Calculated properties

TlLiHgTe2 (I-4m2, tetragonal) by PBEsol => unit-cell volume (10 atoms) 285.0 Å³, volume per atom 28.50 Å³
Ta2O5 (Pbam) by WC => unit-cell volume (Z = 2) 237.7 Å³